Computed values

| compound | space group | method | energy relative to the Imm2 order [meV/atom] |
|---|---|---|---|
| CsRbNa₂SeS | Pm | PET-MAD-S 1.6 (machine-learned potential) | -0.577 |